Calculated properties

[GGA-PBE] 3C-Ag: D(E) averaged from about 0.4 eV below to about 0.4 eV above EF = 0.261 states/eV per atom
[a test of r²SCAN's magnetic order (no splitting calculated)] Cl1 Co1 Cu1 S1 (I2_12_12_1): average altermagnetic spin splitting (HSE06) = 0.000 eV
[r2SCAN meta-GGA] F6 Hg1 Mg2 (P-31m): calculated density = 5.28 g cm⁻³, energy relative to competing phases = 35 meV atom⁻¹, cohesive energy = 4.08 eV/atom
[r2SCAN meta-GGA] β-TaON: heat of formation = -2.2 eV/atom
[GW (G0W0 from r²SCAN)] Ba2PrNbO6 (P21/c) (remark: 4f levels left out): theoretical Eg = 5.0 eV
[r2SCAN meta-GGA] C1 F2 Ho2 (P-3m1) (remark: 4f moments left out): magnetic moment per atom = 0.0 Bohr magnetons per atom
[EAM (force field)] CaF2-type PtAl2, +2.4% biaxial strain parallel to (110), zero out-of-plane strain: strain energy per atom = 11.08 meV atom⁻¹, mean in-plane stress σ∥ (positive = tensile) = 3.584 GPa
[PBE+D3(BJ)] AsPS3 (P21/c), sheet, 4 layers: energy of cleavage = 0.4 J m⁻²
[HSE06@PBE] orthorhombic SiS2 (Ibam), +2.4% biaxial strain in the (100) plane, other dimensions held: theoretical Eg = 3.8 eV
[r²SCAN+U] As1 F5 Mn2 Sr2 (I4mm): magnetic moment per atom = 0.0 Bohr magnetons per atom
[r2SCAN meta-GGA] Cd1 Si1 Sr1 (P-6m2): room-temperature resistivity = 73 μΩ·cm
[rVV10] SnSb2Te4 (R-3m), sheet, 2 layers: energy of cleavage = 0.5 J m⁻²
[r²SCAN+rVV10] B1 Be2 Cs1 F2 O3 (R32) (remark: without LO-TO splitting): highest phonon wavenumber at q = 0 (without LO–TO splitting) = 1299 1/cm
[r2SCAN meta-GGA] Ca2 Fe2 N5 Y1 (Immm): highest magnetic moment on any atom = 2.32 μB, magnetization = 0.00 T, magnitude of the spin polarisation of the Fermi-level density of states = 0.0 %, energy of the lowest non-ferromagnetic order relative to the ferromagnetic state = -114 meV per magnetic atom
[r2SCAN meta-GGA] HfAl4C4 (P-3m1): volume per atom = 12 Å³ per atom
[GGA-PBE] Cu3 Se2 Te1 (P3m1), ε_biax = +2% in the (0001) plane: theoretical Eg = 0.0 eV